First-principles data

crystal & symmetry & theory & remark & result \\
\hline
Be2CdTe3 & I4/mmm & SevenNet-0 (machine-learned potential) & - & unit cell volume (Z = 2) 270.4 Å³ \\
tungsten mononitride & P6$_3$mc & r2SCAN+SOC & - & unit cell volume 46.69 Å³; number of atoms in the cell 4 \\
S$_{15}$SeSrZn$_{15}$ & Pc & r2SCANh & - & unit cell volume 1305 Å³; number of atoms in the cell 64 \\
GeSSe & P21/c & PET-OMat-S+D3(BJ) (machine-learned potential) & - & unit cell volume 300.8 Å³; number of atoms in the cell 12; volume per atom 25.07 Å³ \\
Al$_2$GaInSe$_6$ & R3 & DFT (PBE) & - & unit cell volume (hexagonal axes) 682.6 Å³; number of atoms in the cell 30; volume per atom 22.75 Å³ \\
Li2CaI4 & P-42m & PET-OMAD-S (machine-learned potential) & - & unit cell volume (Z = 1) 268.9 Å³ \\
CoPdSi2 & P21 & SevenNet-0 (machine-learned potential) & - & unit cell volume (8 atoms) 100.9 Å³ \\
Cu$_3$Sn & I4/mmm & DFT-LDA & - & unit cell volume 107.5 Å³; number of formula units Z 2; volume per atom 13.43 Å³ \\
N$_3$SrTi$_2$ & Immm & r2SCAN meta-GGA & - & unit cell volume (12 atoms) 150.2 Å³ \\
CsCl-type LiPd & - & WC & - & unit cell volume (Z = 1) 25.55 Å³ \\
Zn3Si5P6 & R3 & LAK & - & unit cell volume (hexagonal axes) 824.9 Å³; number of atoms in the cell 42 \\
Co2SSe & I-42d & r2SCAN meta-GGA & - & unit cell volume 259.8 Å³; number of formula units Z 4 \\
IrLa$_4$Pt$_3$ & Pmm2 & r2SCAN meta-GGA & - & unit cell volume 199.4 Å³; number of atoms in the cell 8 \\
AgMgPt$_6$ & Fm$\bar{3}$m & HSE06 hybrid DFT & - & unit cell volume (32 atoms) 491.5 Å³; volume per atom 15.36 Å³ \\
MnNbO4 & Cmmm & PET-OMat-S (machine-learned potential) & not the ground state & unit cell volume (Z = 2) 143.8 Å³ \\
Cd5GeCl12 & C2/m & r2SCAN+rVV10 & - & unit cell volume (36 atoms) 892.8 Å³; volume per atom 24.80 Å³ \\